DFT results

Compound	Space group	Theory	Remark	Result	measured
AgCd2AlSe4	No. 8	DFT-r2SCAN	doubtful	hole effective mass mh* harmonically averaged over directions 0.396 m0	-
YNbO4	No. 13	AFQMC on cohesion (against r2SCAN)	-	change in cohesive energy on going from DFT to auxiliary-field QMC 0.11 eV per atom	-
Y2Cu(SO4)2(TeO3)2	No. 2	DFT-r2SCAN	-	slope of Eg versus pressure 35.4 meV/GPa; theoretical dE_g/d ln V -2.03 eV; theoretical dE_g^dir/d ln V -2.05 eV; logarithmic volume derivative of the magnetic moment -0.08; bulk modulus B 57.4 GPa	-
Ba2GeSiP4	P-1	DFT-r2SCAN	-	V/N 26 Å^3/atom	-
GdH3	P63/mmc	DFT-r2SCAN	-	shear modulus 56.1 GPa; elastic modulus 137 GPa; Poisson's ratio (μ) 0.23; density ρ 6.63 g/cm³; bulk modulus B 82.9 GPa; Ranganathan–Ostoja-Starzewski anisotropy index 0.66	GdH3 (hcp, P-3c1): bulk modulus 80 GPa (pressure derivative fixed at 4, X-ray compression); GdH3 (hexagonal): density 6.57 g/cm³
(110) Ba3CrO6 surface	No. 36	band alignment (HSE06, as a correction to r2SCAN)	-	conduction-band discontinuity ΔEC with respect to InP (HSE06 hybrid functional) 1.78 eV; HSE06 valence band offset (hole barrier) from InP -1.28 eV; limiting band-offset barrier for carriers from InP at the most stable face (HSE06) -1.28 eV	-
Ba4SrPa3O12	Im-3m	DFT-r2SCAN	-	mean imaginary part of the interband dielectric function from 800 to 2500 nm 0.10	-
RbBiMnF6	No. 149	r2SCAN+U shifted to the HSE06 gap	-	zero-frequency electronic refractive index 1.51; optical permittivity ε_opt 2.29; refractive index n (λ = 589 nm) 1.53; zero-frequency electronic birefringence Δn(0) 0.046; birefringence value (Δn) at λ = 589 nm 0.049; Abbe value 40	-